{"compound": "yttrium gallium aluminum arsenide YGaAlAs3", "space_group": "C222_1, no. 20", "method": "DFT-PBEsol", "enthalpy of formation [eV atom⁻¹]": -0.46}